{"formula": "Ga3AlP4", "sg": "P-43m", "xc": "r2SCAN shifted to the HSE06 gap", "direct absorption at 589 nm [per μm]": 0.00, "efficiency of an ideal solar cell 0.5 μm thick by direct absorption [%]": 7.8}
{"formula": "pyrochlore cadmium pyroantimonate", "xc": "r2SCAN shifted to the HSE06 gap", "direct absorption at 589 nm [per μm]": 0.00, "efficiency of an ideal solar cell 0.5 μm thick by direct absorption [%]": 3.0}